Simulation summary

* Cu3V4YO12 (space group Im-3), neutral copper monovacancy, 40-atom cell: r2SCAN+D3(BJ) (remark: doubtful) D(E) averaged from about 0.4 eV below to about 0.4 eV above E_F 0.286 states/eV per atom, spin polarization ratio near the Fermi energy 96.79 %, net μ_spin per cell 3 Bohr magnetons, largest local magnetic moment (spin contribution) 0.771 Bohr magnetons
* V2WNbS5Te3 (space group Pm): rev-vdW-DF2 D(E) averaged from about 0.4 eV below to about 0.4 eV above E_F 0.635 states/eV per atom, spin polarization ratio near the Fermi energy -6.44 %, largest local magnetic moment (spin contribution) 0.761 Bohr magnetons, formation energy referenced to the Pm phases of W2V2S5Te3 and Nb2V2S5Te3 4.039 meV/atom
* Al5N2PSb2 (space group Imm2): GGA-PBEsol D(E) averaged from about 0.4 eV below to about 0.4 eV above E_F 0.221 states/eV per atom
* VZrHfTe6 (space group Cm), no spin: vdW-DF-cx D(E) averaged from about 0.4 eV below to about 0.4 eV above E_F 0.710 states/eV per atom